{"formula": "Ca2NiAtO6", "sg": "No. 14", "xc": "r2SCAN+U", "energy above hull [meV/atom]": 18, "states at Fermi level [per eV per atom]": 0.05, "unenhanced Sommerfeld coefficient [mJ/(mol K²)]": 1.2, "density [g/cm³]": 5.90, "formation energy with spin-orbit coupling [eV/atom]": -1.744}
{"formula": "CsPu2F6", "sg": "C2/m", "xc": "r2SCAN meta-GGA", "energy above hull [meV/atom]": 142, "cohesive energy [eV/atom]": 5.00, "states at Fermi level [per eV per atom]": 0.18, "unenhanced Sommerfeld coefficient [mJ/(mol K²)]": 3.69, "density [g/cm³]": 5.70, "formation energy with spin-orbit coupling [eV/atom]": -3.566}
{"formula": "TiNiB3", "sg": "No. 63", "xc": "r2SCAN+DMFT at 600 K with a fixed double counting", "magnetic ions' share of the states at the poorer edge of the gap by DMFT, taken as 0 if there is no gap or a wide band sets it [%]": 0.00, "electronic heat capacity coefficient by DMFT [mJ/(mol K²)]": 7.30}
{"formula": "Ba4IrAu", "sg": "No. 140", "xc": "r2SCAN meta-GGA", "energy above hull [meV/atom]": 27, "cohesive energy [eV/atom]": 3.50, "states at Fermi level [per eV per atom]": 0.50, "unenhanced Sommerfeld coefficient [mJ/(mol K²)]": 7.08, "density [g/cm³]": 6.71, "formation energy with spin-orbit coupling [eV/atom]": -0.372}